When Li2LaSbSe4 (space group Imma) is calculated with r2SCAN+rVV10, the mean Bader atomic volume of lithium is 4.2 Å³, the mean Bader atomic volume of lanthanum is 21.4 Å³, the mean Bader atomic volume of antimony is 22.0 Å³ and the mean Bader atomic volume of selenium is 35.9 Å³.